Simulation summary

Compound; Symmetry; Case; Theory; Remark; Result; experiment
In2AlGaSe6; P1; at 8 GPa; DFT-r2SCAN; -; "lowest optical phonon at the zone centre (negative if imaginary) 46.02 cm⁻¹; mean electronic relative permittivity 7.526; long-wavelength refractive index (mean over directions) 2.743"; -
CaBeCl4; No. 141; -; DFT-r2SCAN; -; distance to the next valence band 0.04 eV; -
junction between InAs and GaSb0.75As0.25, strained to GaSb (001); -; -; HSE06 + spin-orbit coupling; -; "electron barrier from the first layer into the second 0.580 eV; hole barrier from the first layer into the second -0.518 eV; calculated first layer's gap 0.263 eV; calculated second layer's gap 0.325 eV"; -
LaAgSb; No. 109; -; MS-PBEl; -; density of states within about 0.2 eV of the Fermi level 0.610 states/eV per atom; -
Pt2Si; Immm; on the lattice of Cu2Si; DFT-PBEsol; -; density of states within about 0.2 eV of the Fermi level 0.583 states/eV per atom; -
Sr4PtZr3O12; No. 2; -; DFT-r2SCAN; -; "energy above hull 0.0 meV/atom; cohesive energy 6.34 eV/atom; density 6.23 g/cm³; formation energy with spin-orbit coupling -3.140 eV/atom"; -
Lu2CTe; No. 194; -; DFT-r2SCAN; -; "field gradient Vzz (Te) 11.3 ×10²¹ V/m²; field gradient's asymmetry (Te) 0.00"; -
Fd-3m SrPd2(111) on R-3 ZnGeO3(0001); -; -; r2SCAN+rVV10; this method failed a lab check: work of separation; work of separation 1.50 J/m²; -
WC-type MoC; -; +3% biaxial strain in the (10-10) plane, other dimensions held; DFT-PBEsol; -; lowest optical phonon at the zone centre (negative if imaginary) 446.6 cm⁻¹; -
CsGaVF6; P312; -; r2SCAN+U; -; "quadrupole coupling size (Ga) 4.13 MHz; highest NQR line (Ga) 2.07 MHz; field gradient Vzz (V) 1.42 ×10²¹ V/m²; field gradient's asymmetry (V) 0.00; quadrupole coupling size (V) 1.79 MHz; highest NQR line (V) 0.383 MHz"; -
Mo2PtC; P-3m1; (10-10) surface, 10.0 Å film; HSE12s; -; density of states within about 0.2 eV of the Fermi level 0.502 states/eV per atom; -
MnCo; Pm-3m; -; DFT-r2SCAN; -; volume 11.5 Å³ per atom; -
AlN; F-43m; Mo substituting for Al, 1 in 16; DFT (LDA); doubtful: the moment doesn't fit the electron count, so bands are partly filled on this k-mesh; "calculated widest gap near the Fermi level 2.434 eV; calculated gap between filled and empty levels 0.000 eV"; undoped AlN (zincblende, F-43m): band gap 5.34 eV
Sr(BH4)2; Pbcn; -; DFT-r2SCAN; -; "strongest infrared line 2391 cm-1; strongest infrared line's intensity 649 km/mol; total infrared intensity 3565 km/mol; highest polar longitudinal frequency 2450 cm-1"; -
BaRhZn4; No. 51; -; DFT-r2SCAN; -; "electrons per atom (filled shells, Ba 5p) 6.0; band centre from the Fermi level (filled shells, Ba 5p) -13.82 eV; electrons per atom (filled shells, Rh 4d) 9.0; band centre from the Fermi level (filled shells, Rh 4d) -2.40 eV; electrons per atom (filled shells, Zn 3d) 10; band centre from the Fermi level (filled shells, Zn 3d) -7.35 eV"; -
MnNi8Zn3N3; No. 47; -; DFT-r2SCAN; the magnetic order is undecided; net moment 0.08 μB per atom; -
LaLuSe3; No. 62; -; MACE-MPA-0 (machine-learned potential); -; lowest optical phonon at the zone centre (negative if imaginary) 23.28 cm⁻¹; -
Ag2HgGeO4; Fmm2; -; DFT-r2SCAN; -; "reflectance (450 nm) 15 %; reflectance (550 nm) 15 %; reflectance (633 nm) 15 %; reflectance (650 nm) 15 %"; -
Ca2IrH5; No. 107; -; DFT-PBEsol; without LO-TO splitting; top optical phonon 1976 cm⁻¹; -
Ca3Ga2Si3; No. 63; -; DFT-r2SCAN; -; calculated band gap 0.00 eV; -
ZrTe2–monolayer α-In2Se3 (tetrahedral In down) interface; -; -; r2SCAN+rVV10 with HSE06 band edges; this method failed a lab check: a barrier's change between two contacts, against spectra; "electron barrier 1.038 eV; hole barrier 0.499 eV"; -
Ti3Pt3Ge2C; No. 119; -; DFT-PBEsol; -; "hole mass (harmonic mean over directions) 0.579 m_e; shear modulus (Hill average) 38.69 GPa; Young's modulus (Hill average) 108.0 GPa; elastic constant C11 253.9 GPa; elastic constant C12 101.5 GPa"; -
Sr4CuAgN2; Amm2; -; DFT-r2SCAN; -; "electrons per atom (filled shells, Cu 3d) 9.9; band centre from the Fermi level (filled shells, Cu 3d) -2.33 eV; electrons per atom (filled shells, Ag 4d) 9.9; band centre from the Fermi level (filled shells, Ag 4d) -4.80 eV; electrons per atom (filled shells, N 2p) 4.8; band centre from the Fermi level (filled shells, N 2p) -1.22 eV"; -
Y2CoRh; No. 123; -; DFT-r2SCAN; -; "nearest neighbours (Y–Co) 2.94 Å; nearest neighbours (Y–Rh) 2.96 Å"; -
Na3CuTe2; Pnma; -; derived from AMSET without the carriers' screening of phonons (r2SCAN's bands fitted to HSE06's, with spin-orbit coupling), and from the phonons' Boltzmann equation (r2SCAN+rVV10); -; peak figure of merit with holes at 600 K for the lattice scaled from 300 K 0.759; -
Cs3MnO4; No. 44; -; r2SCAN+U; -; "other spins edge below the valence band top 1.19 eV; other spins edge above the conduction band bottom 0.58 eV"; -
KMo(BO3)2; No. 148; -; r2SCAN+U; -; "electron mass (in the ab plane) 1.4 m_e; electron mass (along c) 44 m_e"; -
Mg2EuAs2; No. 164; -; DFT-HSE06; -; energy of formation -1.11 eV per atom; -
Mg3CdTe4; No. 215; point defect v_Te, in the growth that favours it most; r2SCAN+rVV10 with HSE06 band edges; -; "formation energy with Fermi level at valence band top (charge +2) -0.12 eV; formation energy with Fermi level at valence band top (charge +1) 1.51 eV; formation energy with Fermi level at valence band top (charge 0) 2.46 eV; formation energy with Fermi level at valence band top (charge -1) 4.92 eV; formation energy with Fermi level at valence band top (charge -2) 7.78 eV"; -
CuZnF4; No. 65; -; r2SCAN+U; -; "mean Bader charge (Cu) 1.47 e; mean Bader charge (Zn) 1.54 e; mean Bader charge (F) -0.75 e"; -
Cmcm Nb2B3(010) on P6/mmm LaCu2(10-10); -; -; r2SCAN+rVV10; -; "work of separation 3.77 J/m²; shortest distance across 2.20 Å; contact potential -0.03 eV"; -
Al4SnSiTe2; No. 82; -; DD-RSH-CAM; -; calculated band gap 1.51 eV; -